DFT results

With PBEsol+DMFT, we obtain for TaRh$_2$ (Cmcm) a Sommerfeld parameter γ of 4.383 mJ/(mol K²).

Calculations on Au8Al3 with Ni on 13 of 32 Au sites with DFT (r2SCAN) (remark: it fails the test of stability) yield a volume change vs. the unreacted elements of -3.44 %, a heat of formation of -0.301 eV/atom and an E(compound) − E(competing phases) of 0.074 eV/atom.

With DFT (PBEsol), we obtain for Ba$_2$AuBi (Fm$\bar{3}$m) a lowest Γ-point phonon frequency excluding acoustic modes (imaginary reported as negative) of 33.01 1/cm, a mean linear thermal expansivity at 300 K of 21.47 ppm/K, a Gruneisen gamma at 300 K of 1.885, a Cp (300 K) of 102.56 J/(mol K) and a S at 298.15 K of 233.92 J/(mol K).

Calculations on Y$_3$Ga$_4$Si$_2$ (C2/m) with DFT (r2SCAN) yield a hull distance of 2 meV per atom, a cohesive energy E$_c$ of 4.42 eV atom⁻¹, an electronic density of states at the Fermi level N(E$_F$) of 0.24 per eV per atom, a γ$_{band}$ of 5.13 mJ/(mol K²) and a calculated density of 5.56 g/cm^3.

Calculations on RuZn$_{15}$ (P$\bar{6}$m2) with DFT (r2SCAN) yield a hull distance of 38 meV per atom, a cohesive energy E$_c$ of 1.82 eV atom⁻¹, an electronic density of states at the Fermi level N(E$_F$) of 0.28 per eV per atom, a γ$_{band}$ of 10.7 mJ/(mol K²) and a calculated density of 8.08 g/cm^3.

Calculations on AgPdO2 (Pmmm) with DFT (PBEsol) yield a lowest Γ-point phonon frequency excluding acoustic modes (imaginary reported as negative) of 116.0 1/cm, a mean linear thermal expansivity at 300 K of 5.821 ppm/K, a Gruneisen gamma at 300 K of 0.921, a Cp (300 K) of 82.52 J/(mol K) and a S at 298.15 K of 96.92 J/(mol K).

With DFT (r2SCAN), we obtain for CaLaRh$_2$ (P4/mmm) a hull distance of 75 meV per atom, a cohesive energy E$_c$ of 4.76 eV atom⁻¹, an electronic density of states at the Fermi level N(E$_F$) of 0.33 per eV per atom, a γ$_{band}$ of 3.16 mJ/(mol K²) and a calculated density of 7.59 g/cm^3.

With r²SCAN, harmonic, we obtain for ScTi$_2$N$_3$ (Immm) an upper-to-lower edge frequency ratio of the lowest phonon band gap (r2SCAN, 1 if no gap) of 1.07, a r2SCAN ZPE of 73.1 meV per atom and a lattice vibrational entropy (r2SCAN, T = 298 K) of 88.8 J/(mol K).

With DFT (r2SCAN), we obtain for ScCuZnAl (F-43m) a hull distance of 20 meV per atom, a cohesive energy E$_c$ of 3.65 eV atom⁻¹, an electronic density of states at the Fermi level N(E$_F$) of 0.28 per eV per atom, a γ$_{band}$ of 2.60 mJ/(mol K²) and a calculated density of 5.47 g/cm^3.

Calculations on BaCa2Au (Cmcm) with DFT (r2SCAN) yield a hull distance of 44 meV per atom, a cohesive energy E$_c$ of 2.85 eV atom⁻¹, an electronic density of states at the Fermi level N(E$_F$) of 0.95 per eV per atom, a γ$_{band}$ of 9.00 mJ/(mol K²), a calculated density of 4.55 g/cm^3 and an E$_{form}$ (SOC) of -0.457 eV atom⁻¹.

Calculations on CeCl2F4 (No. 10) with r²SCAN+rVV10 yield a hull distance of 75 meV per atom, a cohesive energy E$_c$ of 4.34 eV atom⁻¹, an electronic density of states at the Fermi level N(E$_F$) of 0.52 per eV per atom, a γ$_{band}$ of 8.54 mJ/(mol K²) and a calculated density of 3.45 g/cm^3.

With DFT (r2SCAN), we obtain for Ba$_2$GaSn$_3$ (Pmm2) a hull distance of 81 meV per atom, a cohesive energy E$_c$ of 3.39 eV atom⁻¹, an electronic density of states at the Fermi level N(E$_F$) of 0.56 per eV per atom, a γ$_{band}$ of 7.86 mJ/(mol K²), a calculated density of 5.68 g/cm^3 and an E$_{form}$ (SOC) of -0.605 eV atom⁻¹.